Computed values

ErFe3Ge2 (space group P6/mmm) / r2SCAN / volume of the unit cell (6 atoms): 91.02 Å³ / volume per atom: 15.17 Å³
rhombohedral Pd$_{3}$Se$_{2}$ (space group R32, no. 155) / r2SCAN / conventional cell volume (hexagonal axes, Z = 3): 283.6 Å³
ScInAlN3 (space group P3m1) / PBE / unit-cell volume (6 atoms): 66.34 Å³
trigonal K$_{3}$Ta$_{2}$PO$_{9}$ (space group P-3m1, no. 164) / optB88-vdW / cell volume: 171.4 Å³ / number of atoms in the cell: 15 / volume per atom: 11.43 Å³
tetragonal Zn$_{4}$S$_{3}$Te (space group I-42m, no. 121) / Stillinger-Weber (force field) / unit-cell volume: 353.6 Å³ / number of formula units Z: 2 / volume per atom: 22.10 Å³
SrPd4O8 (space group R-3m) / HSE06 / volume of the unit cell (hexagonal axes, 39 atoms): 587.4 Å³ / volume per atom: 15.06 Å³
Ti16Fe15Bi (space group Fm-3m) / r2SCAN / cell volume: 1809 Å³ / number of atoms in the cell: 128
tetragonal KBaW$_{2}$O$_{6}$ (space group P4/mmm, no. 123) / r2SCAN / cell volume (10 atoms): 126.8 Å³ / volume per atom: 12.68 Å³
monoclinic Zr$_{2}$CdAu (space group P2$_{1}$/m, no. 11) / r2SCAN / volume of the unit cell (16 atoms): 334.8 Å³ / volume per atom: 20.93 Å³
L10 FeNi / PBEsol / cell volume: 21.53 Å³ / number of atoms in the cell: 2
In3AlGa2As6 (space group P31m) / SCAN / unit cell volume (Z = 1): 305.6 Å³ / volume per atom: 25.47 Å³
tetragonal BaSrZr$_{2}$O$_{6}$ (space group P4/mmm, no. 123) / rigid-ion Morse (force field) / unit-cell volume: 145.8 Å³ / number of formula units Z: 1
tetragonal ordered LaSb$_{0.5}$P$_{0.5}$ (space group P4/mmm, no. 123) / PET-OMAD-S (machine-learned potential) / unit cell volume: 122.7 Å³ / number of atoms in the cell: 4 / volume per atom: 30.68 Å³
monoclinic In$_{6}$Se$_{5}$S (space group Cm, no. 8) / r2SCAN+D3(BJ) / unit cell volume (24 atoms): 697.1 Å³ / volume per atom: 29.05 Å³
rhombohedral Sc$_{3}$Fe$_{8}$Zn (space group R3m, no. 160) / r2SCAN / unit-cell volume (hexagonal axes): 511.9 Å³ / number of formula units Z: 3
cubic PtSiS (space group P2$_{1}$3, no. 198) / PBE / unit cell volume: 199.2 Å³ / number of atoms in the cell: 12
cubic Cs$_{2}$NaAsBr$_{6}$ (space group Fm-3m, no. 225) / r2SCAN / cell volume: 1368 Å³ / number of atoms in the cell: 40
hexagonal CaAl$_{2}$As$_{2}$ (space group P6$_{3}$/mmc, no. 194) / optPBE-vdW / unit-cell volume: 238.8 Å³ / number of formula units Z: 2
cubic Ir$_{2}$FeGa (space group Fm-3m, no. 225) / r2SCAN / volume of the conventional unit cell: 218.9 Å³ / number of formula units Z: 4 / volume per atom: 13.68 Å³
cubic Y$_{3}$GeC (space group Pm-3m, no. 221) / r2SCAN-L / cell volume: 110.6 Å³ / number of atoms in the cell: 5 / volume per atom: 22.11 Å³
rhombohedral Na$_{2}$LiGaF$_{6}$ (space group R3, no. 146) / r2SCAN / volume of the conventional unit cell (hexagonal axes): 330.6 Å³ / number of atoms in the cell: 30
triclinic Ag$_{10}$Ge$_{4}$O$_{13}$ (space group P-1, no. 2) / r2SCAN / volume of the conventional unit cell: 776.0 Å³ / number of atoms in the cell: 54
Ba3Sr2SnS6 (space group C2) / PET-MAD-S 1.6 (machine-learned potential) / volume of the conventional unit cell (24 atoms): 721.2 Å³
orthorhombic CuNb$_{3}$O$_{8}$ (space group Cmcm, no. 63) / r2SCAN / conventional cell volume: 795.4 Å³ / number of atoms in the cell: 48